First-principles data

We ran r2SCAN+D3(BJ)-ATM on trigonal Na2ThCl6 (P-31m) and found that its unit cell volume (Z = 1) is 257.5 Å³.
When tetragonal TbIrP (I4_1md) is calculated with r²SCAN, the unit cell volume (Z = 4) is 224.5 Å³.
We ran SOGGA on tetragonal Pb5SnSe3S3 (P4/mmm) and found that its unit cell volume is 315.6 Å³ and its number of atoms in the cell is 12.
We ran optB88-vdW on 3R-NbS2 and found that its volume of the unit cell (hexagonal axes, Z = 3) is 178.7 Å³.
We ran r2SCAN+U on rhombohedral AgVF6 (R-3) and found that its unit-cell volume (hexagonal axes, Z = 3) is 334.6 Å³ and its volume per atom is 13.94 Å³.
When tetragonal CrRh3Ir12 (P4/mmm) is calculated with r²SCAN, the volume of the unit cell is 224.0 Å³ and the number of formula units Z is 1.
We ran PBEsol on trigonal HgZnSeTe (P3m1) and found that its volume of the conventional unit cell (4 atoms) is 112.9 Å³.
We ran r²SCAN on Ga7PSb6 (R3m) and found that its unit cell volume (hexagonal axes) is 1158 Å³, its number of formula units Z is 3 and its volume per atom is 27.58 Å³.
We ran r²SCAN on triclinic Cs5InTa6F36 (P1) and found that its unit-cell volume (Z = 1) is 859.2 Å³.
When trigonal ZrTe2 (P-3m1) is calculated with PBE+D3(BJ), the unit-cell volume (3 atoms) is 84.35 Å³.
When monoclinic TiSnS4 (C2/m) is calculated with r2SCAN+D3(BJ), the cell volume V (12 atoms) is 255.4 Å³.
When MoVS2Se2 (P3m1) is calculated with rev-vdW-DF2, the cell volume V is 112.7 Å³ and the number of formula units Z is 1.